DFT results

crystal; symmetry; system; method; result
Zr₂Sc; Cmcm; (100) facet, Sc-terminated, with Zr beneath; r2SCAN meta-GGA; work function 3.09 eV
Hg₂Mg₂SSeTe₂; Cmm2; -; revTPSS; calculated smallest direct gap 0.591 eV
BaMg2Ge2; I4/mmm; -; r2SCAN meta-GGA; "shear modulus 40.5 GPa; Young's modulus 95.0 GPa; Poisson ratio 0.17; density 4.45 g/cm³; hydrostatic bulk modulus 48.0 GPa; universal anisotropy index 0.27"
VTaP₂O₁₀; P4mm; under 2 GPa pressure; HSE06 hybrid DFT; "onset of strong absorption (10 per μm) 3.673 eV; reflectance at 589 nm 10.78 %; refractive index at 589 nm 1.978; extinction coefficient at 589 nm 0.000; refractive index at 193 nm 2.025; extinction coefficient at 193 nm 0.337"